Computed values

Task: estimate the r2SCAN meta-GGA result for rhodium indium silicide (Rh2InSi) [Pmmn].
Answer: plasma frequency 4.63 eV, rms Fermi velocity 6.74 ×10⁵ m/s, resistivity times mean free path 16.5 ×10⁻¹⁶ Ω m², lowest plasma frequency 3.61 eV, highest plasma frequency 5.18 eV and resistivity times mean free path along best axis 12.4 ×10⁻¹⁶ Ω m²

Q: What does r2SCAN meta-GGA give for LuSbO3 [R3m]?
A: The density is 6.829 g/cm³, the mean distance to the nearest neighbour is 2.020 Å, the lattice constant a is 6.099 Å, the lattice constant c is 7.807 Å and the mean distance from Sb to its 6 nearest neighbours is 2.611 Å.

Q: What does r2SCAN meta-GGA give for Sr2Cu15Ga2 [R-3m]?
A: The interband ε2 (0.5 eV) is 150, the interband ε2 (0.75 eV) is 74, the interband ε2 (1 eV) is 43, the interband ε2 (1.25 eV) is 29, the interband ε2 (1.5 eV) is 18 and the interband ε2 (2 eV) is 12.

Q: What does r2SCAN meta-GGA give for zirconium cobalt phosphide (Zr6CoP2) [P-62m]?
A: The permittivity at 633 nm (ε1) is -0.50 and the permittivity at 633 nm (ε2) is 20.